At the r²SCAN level, Be2Si2AsP3 (C2) shows a cell volume V of 275.5 Å³ and a number of formula units Z of 2.

According to vdW-DF-cx, infinite-layer CaCuO2 has a unit cell volume (Z = 1) of 46.71 Å³.

At the r²SCAN level, silver orthosilicate (P42/n) shows a unit cell volume (Z = 2) of 261.5 Å³.

At the r²SCAN level, BeHg2MgTe4 (I-42m) shows a volume of the conventional unit cell (Z = 2) of 501.4 Å³.

According to r²SCAN, CuInTi (Cmcm) has a volume of the unit cell of 196.8 Å³, a number of atoms in the cell of 12 and a volume per atom of 16.40 Å³.

According to PBEsol, L11 AgPd (R-3m) has a volume of the conventional unit cell (hexagonal axes) of 92.78 Å³ and a number of formula units Z of 3.

According to r²SCAN, Ni2Pd11Sr5 (P-6m2) has a unit cell volume of 345.4 Å³ and a number of atoms in the cell of 18.

At the r2SCAN+rVV10 level, Ba3B2S6 (C2/c) shows a cell volume of 1155 Å³ and a number of atoms in the cell of 44.

At the PET-MAD-S 1.6 (machine-learned potential) level, HfO4Ti (Cmmm) shows a volume of the conventional unit cell of 137.5 Å³ and a number of formula units Z of 2.

At the r2SCAN+rVV10 level, zinc-blende scandium monophosphide shows a volume of the conventional unit cell (Z = 4) of 206.1 Å³ and a volume per atom of 25.76 Å³.

According to PBEsol, Bi3AlO6 (R3) has a unit cell volume (hexagonal axes, Z = 3) of 419.6 Å³.

According to BEEF-vdW, BiGaO2S (P4mm) has a conventional cell volume of 84.50 Å³, a number of formula units Z of 1 and a volume per atom of 16.90 Å³.

At the MACE-MPA-0 (machine-learned potential) level, SnSe2 (Fdd2) shows a volume of the unit cell (24 atoms) of 775.4 Å³.

At the PBEsol level, Ca2Te3Zn (P6322) shows a cell volume V (Z = 2) of 347.2 Å³.

At the r²SCAN level, Ge7La8Si (Cm) shows a unit-cell volume of 862.5 Å³ and a number of formula units Z of 2.

At the r²SCAN level, CuSc2Zr (Cmcm) shows a unit cell volume (Z = 4) of 331.7 Å³.

According to r2SCAN+rVV10, Nb2PtS8Sn (Pm) has a cell volume V of 245.5 Å³ and a number of formula units Z of 1.

At the HSEsol level, Al6Ba2S11 (P1) shows a cell volume V (Z = 1) of 426.4 Å³.

According to r²SCAN, Hf2LaN3 (P-3m1) has a unit cell volume (Z = 1) of 80.46 Å³.

According to rev-vdW-DF2, Al3B5N8 (Pmm2) has a unit cell volume of 165.2 Å³, a number of atoms in the cell of 16 and a volume per atom of 10.33 Å³.

At the r²SCAN level, PtSiSr (P213) shows a conventional cell volume (12 atoms) of 275.9 Å³.

At the PBEsol+D3(BJ) level, N2PbSi (I-42d) shows a volume of the conventional unit cell (16 atoms) of 213.6 Å³.

At the PBEsol level, lanthanum orthoniobate (P2/c) shows a unit cell volume of 161.8 Å³ and a number of formula units Z of 2.

According to PET-OMat-S (machine-learned potential), cubic strontium dichloride has a volume of the conventional unit cell of 349.8 Å³ and a number of formula units Z of 4.